First-principles data

Hf$_4$Fe$_3$Pt (Pmmm), collinear AFM, moments changing sign from one (100) plane to the next / r2SCAN / density: 13.76 g/cm³ / mean distance to the nearest neighbour: 2.720 Å
amorphous Ga74Sn26 oxide / r²SCAN+rVV10 (remark: a learned potential made the glass) / density: 5.74 g/cm³
Ac5Ni2Pd2In (P4/mbm) / r2SCAN / density: 9.44 g/cm³ / cohesive energy: 4.24 eV/atom / states at Fermi level: 0.56 per eV per atom
arsenic-phosphorus-tellurium-sulfur glass (5 at.% As, 10 at.% P, 50 at.% Te and 35 at.% S) / r²SCAN+rVV10 (remark: a learned potential made the glass) / density: 4.37 g/cm³
Ruddlesden-Popper Ba$_2$SnO$_4$ (I4/mmm) / r2SCAN / density: 6.60 g/cm³ / energy above competing phases: -30 meV/atom / cohesive energy: 5.28 eV/atom; vs expt.: Ba2SnO4 (I4/mmm): density = 6.4 g/cm³ (nanostructure, experimental, nanocrystalline powder, hydrostatic in toluene)
Ba$_3$CaLa$_2$Fe$_6$O$_{16}$ (P4mm) / r²SCAN+U / density: 6.00 g/cm³ / energy above competing phases: 17 meV/atom
Ta$_2$MnCo$_9$ (P4/mmm) / r2SCAN / density: 11 g/cm³
BaSrGa$_6$Al$_2$ (P4mm), superlattice with 1/1 periodicity / r2SCAN / density: 5.253 g/cm³ / mean distance to the nearest neighbour: 2.785 Å / lattice constant a: 4.544 Å / lattice constant c: 10.67 Å / mean distance from Ba to its 16 nearest neighbours: 3.502 Å / mean distance from Sr to its 16 nearest neighbours: 3.469 Å
Mn$_6$InGaC$_2$ (Fm$\bar{3}$m), +1% [001] uniaxial strain / r2SCAN / density: 6.811 g/cm³ / mean distance to the nearest neighbour: 2.180 Å / shortest distance from C to its first shell of neighbours: 2.009 Å / longest distance from C to its first shell of neighbours: 2.033 Å / mean transverse strain: -0.186 %
MgCoP$_2$O$_7$ (C2) / r²SCAN+U / density: 3.61 g/cm³
non-crystalline Ti$_3$Ca$_2$ / r2SCAN (remark: a learned potential made the glass; the alloy has partly unmixed) / density: 2.73 g/cm³
Ca$_5$Nb$_4$O$_{15}$ (P$\bar{3}$m1) / r2SCAN / density: 4.43 g/cm³
orthorhombic HfSnTe₃ (Fddd) / r2SCAN / density: 6.63 g/cm³ / energy above competing phases: 38 meV/atom / cohesive energy: 3.95 eV/atom
cubic LaCoO$_3$ / r2SCAN / density: 7.50 g/cm³ / energy above competing phases: 49 meV/atom / cohesive energy: 5.95 eV/atom; vs expt.: LaCoO3 (perovskite, R-3c): density = 7.3 g/cm³ (from unit-cell volume)
LuB3 (Cmmm) / r2SCAN / density: 8.69 g/cm³ / cohesive energy: 6.12 eV/atom / states at Fermi level: 0.195 per eV per atom
antimony-tellurium-selenium glass (20 at.% Sb, 43 at.% Te and 37 at.% Se) / r²SCAN+rVV10 (remark: a learned potential made the glass) / density: 5.472 g/cm³ / Young's modulus: 20.655 GPa / mean coordination: 2.387 / mean bond length: 2.714 Å / formation energy: -0.024 eV/atom
MgCrO(PO$_4$) (C2/c) / r²SCAN+U / density: 3.48 g/cm³
Ca$_{12.2}$Al$_{11}$Si$_{8.6}$Ge$_{7.5}$O$_{60.8}$ glass / r²SCAN+rVV10 (remark: a learned potential made the glass) / density: 3.127 g/cm³ / Young's modulus: 74.160 GPa / mean coordination of the cations: 4.738 / mean bond length: 1.992 Å / formation energy: -2.914 eV/atom
NbIn$_5$Al (Pm) / r2SCAN / density: 6.96 g/cm³ / cohesive energy: 3.22 eV/atom / states at Fermi level: 0.43 per eV per atom
HgGaSbTe (R3m) / r²SCAN+rVV10 / density: 6.87 g/cm³ / cohesive energy: 2.43 eV/atom
Au$_3$SO$_4$F (P$\bar{4}$3m) / r2SCAN / density: 9.109 g/cm³ / mean distance to the nearest neighbour: 1.941 Å / lattice constant a: 5.049 Å / mean distance from the Au site to its 6 nearest neighbours: 2.514 Å
Al$_{22.2}$Hf$_{7.4}$Si$_{7.4}$O$_{63}$ glass / r²SCAN+rVV10 (remark: a learned potential made the glass) / density: 4.433 g/cm³ / Young's modulus: 130.256 GPa / mean coordination of the cations: 4.814 / mean bond length: 1.855 Å / formation energy: -3.251 eV/atom
ZrTiC2 (P-3m1) / r2SCAN / density: 5.872 g/cm³ / mean distance to the nearest neighbour: 2.209 Å / lattice constant a: 3.278 Å / lattice constant c: 9.917 Å / mean distance from the C site to its 6 nearest neighbours: 2.241 Å
Fe3Pd13 (Amm2) / r2SCAN / density: 11.06 g/cm³ / energy above competing phases: 17 meV/atom / cohesive energy: 4.33 eV/atom / states at Fermi level: 0.61 per eV per atom
germanium-tellurium-selenium glass (5 at.% Ge, 62 at.% Te and 33 at.% Se) / r²SCAN+rVV10 (remark: a learned potential made the glass) / density: 5.30 g/cm³
germanium-arsenic-selenium glass (30 at.% Ge, 39 at.% As and 31 at.% Se) / r²SCAN+rVV10 (remark: a learned potential made the glass) / density: 4.684 g/cm³ / Young's modulus: 29.130 GPa / mean coordination: 2.993 / mean bond length: 2.453 Å / formation energy: -0.024 eV/atom
Sc$_6$OsO$_{12}$ (R$\bar{3}$) / r2SCAN / density: 5.04 g/cm³ / energy above competing phases: -3 meV/atom / cohesive energy: 6.75 eV/atom
ZrRh2Zn (Fm-3m) / r2SCAN / density: 9.816 g/cm³ / mean distance to the nearest neighbour: 2.710 Å / lattice constant a: 6.259 Å / mean distance from the Zr site to its 8 nearest neighbours: 2.710 Å
Sr$_3$AsP$_2$ (P$\bar{6}$2m) / r²SCAN+rVV10 / density: 3.82 g/cm³ / energy above competing phases: 10 meV/atom / cohesive energy: 3.93 eV/atom
non-crystalline nickel-copper-silicon (70 at.% Ni, 8 at.% Cu and 22 at.% Si) / r2SCAN (remark: a learned potential made the glass) / density: 7.988 g/cm³ / mean coordination: 12.08 / mean bond length: 2.475 Å / formation energy: -0.256 eV/atom
ZrNb$_3$Fe$_8$ (P$\bar{4}$m2) / r2SCAN / density: 8.08 g/cm³ / cohesive energy: 5.25 eV/atom / states at Fermi level: 0.778 per eV per atom
AgNiP (F$\bar{4}$3m) / r2SCAN / density: 7.302 g/cm³ / mean distance to the nearest neighbour: 2.443 Å / lattice constant a: 5.643 Å / mean distance from the Ag site to its 4 nearest neighbours: 2.443 Å